DFT results

- Sb1 Se3 Y1 in R-3, rhombohedral: r2SCAN+rVV10 mean Bader basin volume (Y) 15.7 Å³, mean Bader basin volume (Sb) 22.3 Å³, mean Bader basin volume (Se) 35.3 Å³